Simulation summary

Task: estimate the r2SCAN with HSE06's shift result for amorphous (ZrO2)0.701(Al2O3)0.299 (remark: a learned potential made the glass).
Answer: calculated Tauc-plot optical bandgap 5.335 eV and n(633 nm) 1.987

Q: What does r2SCAN+rVV10 give for orthorhombic Al2S2Se2Sr in Cccm (calculated at 300 K)?
A: The κ-weighted median phonon group velocity for transport along the least conductive direction is 1.8 km s⁻¹ and the median lifetime of heat-carrying phonons along the direction of lowest thermal conductivity is 13 ps.

Q: What does DFT (r2SCAN) give for tetragonal Mg-Rh-Sn compound MgRh4Sn6 in I-42m?
A: The mean interband ε″ (800–2500 nm) is 19.

Q: What does DFT (r2SCAN) give for tetragonal Zr-Ti-Pd-Au compound ZrTiPdAu in P4mm?
A: The V/N is 17.8 A^3/atom.

Q: What does r2SCAN+rVV10 give for defect chalcopyrite zinc aluminum telluride?
A: The mean phonon frequency ⟨ω⟩ for Zn atoms is 135 1/cm, the mean phonon frequency ⟨ω⟩ for Al atoms is 282 1/cm and the mean phonon frequency ⟨ω⟩ for Te atoms is 106 1/cm.

Q: What does HSEsol+SOC give for cubic Ta-Rh-Zn compound TaRh2Zn in Fm-3m?
A: The near-Fermi-level density of states (DOS, window half-width ≈ 0.2 eV) is 0.545 states/eV per atom and the mean Fermi speed is 3.705 10⁵ m/s.

Q: What does DFT (r2SCAN) give for orthorhombic Zr-Nb-Au compound Zr6NbAu5 in Cmmm?
A: The occupation n_4d per Zr atom is 3.1, the centroid of the occupied Zr 4d PDOS (EF = 0) is -2.14 eV, the occupation n_4d per Nb atom is 4.6, the centroid of the occupied Nb 4d PDOS (EF = 0) is -1.24 eV, the occupation n_5d per Au atom is 9.5 and the centroid of the occupied Au 5d PDOS (EF = 0) is -5.33 eV.

Task: estimate the hybrid DFT (HSE06) result for cubic dysprosium stannate in Fd-3m (remark: 4f levels left out).
Answer: calculated electronic band gap 4.60 eV

Task: estimate the DFT-PBEsol result for ZrPtPd2 in P4/mmm.
Answer: near-Fermi-level density of states (DOS, window half-width ≈ 0.2 eV) 0.246 states/eV per atom, mean Fermi speed 3.159 10⁵ m/s, polycrystalline shear modulus in the Voigt-Reuss-Hill approximation 97.75 GPa, Young's modulus (Voigt–Reuss–Hill average) 254.6 GPa, elastic constant C11 312.8 GPa and elastic constant C12 177.5 GPa

Task: estimate the DFT (r2SCAN) result for monoclinic GaNbO12P2S in Cc.
Answer: hole effective mass along c 3.5 m0 and hole effective mass along the b axis 3.8 m0

Task: estimate the r2SCAN+rVV10 result for SnTeSe4 in C2/m.
Answer: average atomic basin volume of tin from Bader analysis 17.0 Å³, average atomic basin volume of tellurium from Bader analysis 21.8 Å³ and average atomic basin volume of selenium from Bader analysis 31.0 Å³

Task: estimate the rVV10 result for a two-dimensional crystal of PbSnSe2 (lead tin selenide) (double layer, interlayer rotation 180°, Pb at the Se top site).
Answer: near-Fermi-level density of states (DOS, window half-width ≈ 0.2 eV) 0.319 states/eV per atom and bilayer binding energy 0.456 J m-2

Q: What does DFT (r2SCAN) give for ScMn4As2 in P42/mnm?
A: The average atomic basin volume of scandium from Bader analysis is 12.0 Å³, the average atomic basin volume of manganese from Bader analysis is 13.0 Å³ and the average atomic basin volume of arsenic from Bader analysis is 22.0 Å³.

Task: estimate the DFT (r2SCAN) result for rhombohedral Y-Ni-Al compound YNi2Al in R-3m.
Answer: 450 nm reflectance 55 %, 550 nm reflectance 59 %, 633 nm reflectance 60 % and 650 nm reflectance 61 %

Q: What does DFT (r2SCAN) give for the (0 0 1) surface of monoclinic KP2S7V in C2 (a half layer of K termination above S)?
A: The m_loc of the uppermost V sites is 1.69 μ_B.

Q: What does BEEF-vdW give for hexagonal Y-Ru-Ga compound YRuGa in P-6m2?
A: The wavenumber of the lowest-lying optical phonon at the Brillouin zone centre (negative if imaginary) is 110.1 1/cm.

Task: estimate the DD-RSH-CAM result for sulfur-site chlorine (Cl_S) in vysotskite (palladium sulfide) (remark: further charges may be stable).
Answer: charge-state transition level (+/0) referenced to the VBM 0.75 eV and charge-state transition level (+/0) under the CBM 0.02 eV

Task: estimate the r2SCAN+rVV10 result for LuMg2InO2(PO4)2 in P21/c.
Answer: total magnetic moment per atom 0.00 μ_B/atom

Task: estimate the r2SCAN+rVV10 result for tetragonal CuAuAl2Te4 (copper gold aluminum telluride) in I-4.
Answer: elastic modulus c11 78.8 GPa, elastic modulus c12 47.9 GPa, elastic modulus c13 49.4 GPa, elastic modulus c33 77.9 GPa, elastic modulus c44 31.3 GPa and elastic modulus c66 32.0 GPa

Q: What does DFT (r2SCAN) give for trigonal Rb3LiMn2Br9 (rubidium lithium manganese bromide) in P-3m1?
A: The Curie point is 281 K, the molecular-field ordering temperature is 485 K, the Weiss constant θ is 485 K and the energy width of the spin-wave spectrum is 92 meV.

Q: What does vdW-DF-cx give for the (1 1 0) surface of tetragonal Y5PtTe4 (yttrium platinum telluride) in I4/mmm (6.0 Å thick layer)?
A: The near-Fermi-level density of states (DOS, window half-width ≈ 0.2 eV) is 0.830 states/eV per atom.

Q: What does LDA+SOC give for ReTi2S2Se4 in P3m1?
A: The near-Fermi-level density of states (DOS, window half-width ≈ 0.2 eV) is 0.392 states/eV per atom.

Task: estimate the hybrid DFT (HSE06) result for orthorhombic BCl3Cs in Pnnm.
Answer: calculated electronic band gap 6.19 eV

Task: estimate the r2SCAN+rVV10 result for the (1 0 1) surface of triclinic Br3H3NSc in P-1 (H termination above H and Br, from the bulk band edges).
Answer: VBM depth below vacuum 6.87 eV

Q: What does DFT (r2SCAN) give for rhombohedral Y3CrO6 (yttrium chromium oxide) in R-3?
A: The modulus of rigidity is 67 GPa and the elastic modulus (E) is 176 GPa.

Task: estimate the DFT (r2SCAN) result for monoclinic Cu-Zn-Ga compound Cu6ZnGa2 in C2/m.
Answer: ρ × λ (worst axis) 10.4 ×10⁻¹⁶ Ω m²

Task: estimate the r2SCAN+rVV10 result for Fm-3m TiN(100) on P42/m PdS(001) (remark: this method failed a lab check: work of separation).
Answer: interface separation energy 1.45 J m-2

Task: estimate the hybrid DFT (HSE06) result for rhombohedral NaBa3IrO6 (sodium barium iridium oxide) in R-3c.
Answer: high-frequency dielectric constant 4.40, real part of the refractive index 2.10, birefringence 0.056, normal-incidence reflectance below the band gap 0.126 and electronic dipole polarizability 22.4 Å³ per formula unit

Q: What does DFT (r2SCAN) give for trigonal Ca-La-Pd-Ga compound CaLaPd2Ga2 in P-3m1?
A: The V/N is 22.0 A^3/atom.

Task: estimate the DFT (r2SCAN) result for rhombohedral PtSnSi (platinum tin silicide) in R-3m.
Answer: average atomic basin volume of platinum from Bader analysis 24.9 Å³, average atomic basin volume of tin from Bader analysis 23.7 Å³ and average atomic basin volume of silicon from Bader analysis 10.8 Å³

Q: What does DFT (r2SCAN) give for tetragonal Y-Sn compound YSn3 in I4/mmm?
A: The ρ × λ (worst axis) is 13.3 ×10⁻¹⁶ Ω m².

Q: What does r2SCAN+rVV10 give for C21H30AuF6Sb in R3?
A: The elastic modulus c15 is 0.8 GPa.